DFT results

HSE06 run on neodymium(III) iodate (Nd(IO3)3) (P2_1/c, monoclinic), zirconium on the neodymium site (ZrNd) (remark: 4f levels left out) finished: (+/-) charge transition level above the VBM = 3.20 eV, (+/-) charge transition level below the CBM = 1.71 eV
r2SCAN with HSE06 band edges run on GaAl2As3 (Cc, monoclinic), arsenic antisite on the aluminum site (AsAl), Wyckoff position 4a (0.5, 0.08, 0.5) finished: (2+/+) charge transition level above the VBM = 0.61 eV, (2+/+) charge transition level below the CBM = 1.47 eV, (+/0) charge transition level above the VBM = 1.05 eV, (+/0) charge transition level below the CBM = 1.03 eV, (0/-) charge transition level above the VBM = 2.00 eV, (0/-) charge transition level below the CBM = 0.07 eV
HSE06 run on Ca3AsCl3 (Pm-3m), As vacancy (remark: further charges may be stable) finished: (2+/+) charge transition level above the VBM = 0.47 eV, (2+/+) charge transition level below the CBM = 2.26 eV
r2SCAN with HSE06 band edges run on orthorhombic magnesium silicon nitride (Pna2_1, orthorhombic), native nitrogen interstitial (N_i) (remark: further charges may be stable) finished: (-/3-) charge transition level above the VBM = 5.14 eV, (-/3-) charge transition level below the CBM = 0.39 eV
HSE06 run on Cu2Al2TeS3 (C2, monoclinic), hydrogen interstitial (H_i) (remark: further charges may be stable) finished: (+/-) charge transition level above the VBM = 0.93 eV, (+/-) charge transition level below the CBM = 1.45 eV
r2SCAN with HSE06 band edges run on Cu2MgSnS4 (I-42m), Sn vacancy finished: (-/2-) charge transition level above the VBM = 1.35 eV, (-/2-) charge transition level below the CBM = 0.13 eV
r2SCAN+rVV10 with HSE06 band edges run on Cu2HgGeTe2Se2 (C2, monoclinic), nitrogen on the tellurium site (NTe) finished: (0/-) charge transition level above the VBM = 0.06 eV, (0/-) charge transition level below the CBM = 0.36 eV
HSE06 run on indium gallium zinc oxide (InGaZnO4) (P2/m, monoclinic), tin–lithium defect pair (SnGa–LiZn), chemically ordered alloy finished: (2+/+) charge transition level above the VBM = 0.02 eV, (2+/+) charge transition level below the CBM = 2.97 eV, (+/0) charge transition level above the VBM = 0.19 eV, (+/0) charge transition level below the CBM = 2.79 eV